DFT results

a-SiO2/largely crystalline HfO2 with a mixed BO_x–CaO_x layer (50% B, 50% Ca) was studied in r2SCAN meta-GGA (remark: a learned potential made the glass), where its ΔVth equals -0.657 V, its added stack thickness Δt equals 2.082 Å and its excess energy per cation over the crystalline oxide equals -0.391 eV.